compound	space group	method	result
LiBaB₃S₆	Cc	r2SCAN	electron DOS mass m_de 4.8 m_e; CB effective density of states at 300 K 2.7e+20 per cm³; energy offset of the second conduction band from the first 0.00 eV; hole effective mass 2.8 m_e; effective hole mass for density of states calculations 4.5 m_e; VB effective density of states at 300 K 2.4e+20 per cm³
Zn₃Mn₂O₇	Cmc2₁	r2SCAN+U	Mn magnetic moment 2.67 μB